Computed values

When MgO12Pu3Rb2 (P-1) is calculated with r2SCAN+U, the magnetisation is 0.076 T.
We ran DFT-r2SCAN on NSc2 (I41/amd) and found that its magnetisation is 0.18 T and its spin polarisation at Fermi level is -6 %.
When Mg4NiRh5 (P4/mmm) is calculated with DFT-r2SCAN, the magnetisation is 0.20 T and the spin polarisation at Fermi level is -27 %.
We ran DFT-r2SCAN on NiRuTaZn (F-43m) and found that its magnetisation is 0.090 T and its spin polarisation at Fermi level is -9 %.
We ran r2SCAN+rVV10 on PaRb2Sc2Te6 (C2/m) and found that its magnetisation is 0.028 T.
When HfSc5Zn6 (Cmmm) is calculated with DFT-r2SCAN, the magnetisation is 0.063 T and the spin polarisation at Fermi level is 1 %.
We ran r2SCAN+U on Ag2CeI6K (R-3) and found that its magnetisation is 0.026 T.
We ran DFT-r2SCAN on Sc3Y (Cmcm) and found that its magnetisation is 0.29 T and its spin polarisation at Fermi level is -12 %.
When Rb2Cu(H2P2O7)2·2H2O (P-1) is calculated with DFT-r2SCAN, the magnetisation is 0.031 T.
When Ni5Ir (C2/m) is calculated with DFT-r2SCAN, the magnetisation is 0.83 T and the spin polarisation at Fermi level is -71 %.
When GaLiO4V (C2/m) is calculated with r2SCAN+U, the magnetisation is 0.16 T.
When BaF6Nb (C2/m) is calculated with DFT-r2SCAN, the magnetisation is 0.096 T.
When As2Ru3V2 (R3m) is calculated with DFT-r2SCAN, the magnetisation is 0.23 T and the spin polarisation at Fermi level is 100 %.
When MnNi14Pt (Amm2) is calculated with DFT-r2SCAN, the magnetisation is 0.93 T and the spin polarisation at Fermi level is -71 %.
When Ag2MnNiO4 (P2/m) is calculated with r2SCAN+U, the magnetisation is 0.00 T and the lead of parallel spins over the best other order is -24 meV per magnetic atom.
We ran DFT-r2SCAN on Cu4FePd5 (P4/mmm) and found that its magnetisation is 0.35 T and its spin polarisation at Fermi level is -38 %.